crystal, symmetry, case, method, result
Ca2AlTaO6, P21/c, -, DFT-r2SCAN, V_zz at the Ca nucleus -2.04 ×10²¹ V/m²; Ca quadrupolar asymmetry parameter η_Q 0.59; size of the Ca NMR quadrupolar coupling C_Q 2.01 MHz; maximum calcium nuclear quadrupole resonance (NQR) frequency 0.416 MHz; V_zz at the Al nucleus -0.148 ×10²¹ V/m²; Al quadrupolar asymmetry parameter η_Q 0.60
cubic RhMoTiHf, No. 216, -, DFT-r2SCAN, real part of the relative permittivity at 633 nm 2.7; imaginary part of the dielectric function at 633 nm 25
orthorhombic W2O11P2, No. 62, absolute temperature 600 K, DFT-r2SCAN, phonon thermal conductivity 1.8 W/m-K; κ_L (isotopically pure) 1.8 W/m-K; polycrystalline lattice thermal conductivity (100 nm grain size) 1.6 W/m-K; thermal diffusivity of the lattice 0.65 mm²/s; heat capacity at constant volume (C_v) 2.70 MJ/(m³ K); heat-capacity-weighted mean anharmonic linewidth relative to frequency (%) 4.1
rhombohedral Mg2SeTe, No. 166, +1% strain applied along the [1-100] axis, DFT-PBEsol, "minimum optical phonon frequency ω_min at the Γ point (imaginary modes negative) 74.84 1/cm; lattice thermal conductivity at 300 K, averaged over x, y and z 2.465 W/m-K; κ_lat ⊥ c at 300 K 2.327 W/m-K; c-axis component of the lattice thermal conductivity tensor at 300 K 2.740 W/m-K; mean κ_lat of the monoisotopic crystal at T = 300 K 2.496 W/m-K"
rhombohedral InAgS2, No. 160, -, DFT-r2SCAN, m* of holes parallel to the (001) plane 0.77 m₀; hole mass parallel to the c-axis 0.94 m₀
triclinic AuS2O6F2, No. 2, -, r2SCAN+rVV10, ΔE_hull 34 meV per atom; crystal binding energy relative to isolated atoms 3.86 eV/atom; mass per unit volume 4.22 g/cm³; ΔE_f with SOC -1.239 eV/atom
hexagonal ScLuO3, No. 185, -, DFT-r2SCAN, effective e_33 along the optimum direction 0.60 C/m2; maximum longitudinal piezoelectric coefficient d_33* 2.5 pC/N; largest shear piezoelectric strain coefficient 2.3 pC/N; absolute hydrostatic piezoelectric constant d_h 1.5 pC/N; maximum g_33 over all directions 14.2 mV m/N; square of the maximum thickness-mode electromechanical coupling factor 0.7 %
orthorhombic AuPd4, No. 71, -, DFT-r2SCAN, volume per atom 15.4 Å3/atom
FeAlH6, R-3, -, PET-OMat-S (machine-learned potential), volume per atom 7.1 Å3/atom
orthorhombic MgSiPSb, No. 24, with the lattice vectors of MgSiPAs, GW (G₀W₀@r2SCAN), calculated lowest direct band-gap energy E_dir 1.153 eV
ZnBa, -, "thin film exposing the (110) face, approximately 11 Å thick, with La on the outermost Ba sites", DFT-HSE06, electron work function 3.08 eV
tetragonal Ga3ZnLu, No. 107, -, AM05, volume per atom 17.7 Å3/atom
monoclinic SnPd2Mg8, No. 12, -, DFT-r2SCAN, DOS at E_F with SOC 0.32 per eV per atom
triclinic Mn8ZrSc3, No. 1, -, DFT-r2SCAN, V_zz at the Zr nucleus 1.41 ×10²¹ V/m²; Zr quadrupolar asymmetry parameter η_Q 0.63; size of the Zr NMR quadrupolar coupling C_Q 6.01 MHz; maximum zirconium nuclear quadrupole resonance (NQR) frequency 1.69 MHz
BaTa2O6, C2/m, -, r2SCAN+D3(BJ), effective mass of electrons 1.11 m₀
tetragonal InNi6Mn, No. 123, -, DFT-PBEsol, "near-Fermi-level density of states (DOS, window half-width ≈ 0.2 eV) 1.061 states/eV per atom; spin polarization ratio near the Fermi energy -9.56 %; largest single-site spin moment (m_max) 3.026 μB; MAE (positive for easy axis) 0.013 meV per atom; magnetocrystalline anisotropy energy density (positive for an easy axis) 0.178 MJ/m³; orbital magnetic moment of the most magnetic element 0.017 μB"
tetragonal MnMoTa4, No. 123, -, DFT-r2SCAN, Ta 5d PDOS at E_F (states/eV/Ta atom) 0.43; Mo 4d PDOS at E_F (states/eV/Mo atom) 0.60; Mn 3d PDOS at E_F (states/eV/Mn atom) 0.40
Cu2CdGeTe3S, Cm, "Cd vacancy, in the growth that favours it most", r2SCAN+rVV10 with HSE06 band edges, defect formation energy E^f for a mid-gap Fermi level 0.59 eV
orthorhombic GaLiS2, No. 33, mobile electrons, HSE06 with spin–orbit coupling, peak τ-scaled power factor σS²/τ at 300 K under the constraint abs(S) ≥ 100 μV K⁻¹ 2.5 ×10¹⁰ W/(m K² s)
Mg(CH2N5)2·4H2O, P-1, -, r2SCAN with spin–orbit coupling, band gap E_g including spin-orbit coupling (r2SCAN) 4.28 eV
LaOBr/WTeS bilayer, -, -, r2SCAN+rVV10, interfacial binding energy (E_b) 13.1 meV Å⁻²; interlayer spacing 3.42 Å; interface dipole (ID) -0.0909 eV
orthorhombic Al2Ga2As3Sb, No. 35, -, DFT-HSE06, longest Sb bond length in the first coordination shell 2.604 Å
rhombohedral CaSrBr2, No. 166, -1.5% strain applied along the [1-100] axis, DFT-HSE06, minimum optical phonon frequency ω_min at the Γ point (imaginary modes negative) 24.87 1/cm
orthorhombic Ga4Rh5Ba2, No. 69, -, DFT-r2SCAN, mean net atomic charge of Ba from Bader analysis 1.27 e; mean net atomic charge of Rh from Bader analysis -0.74 e; mean net atomic charge of Ga from Bader analysis 0.29 e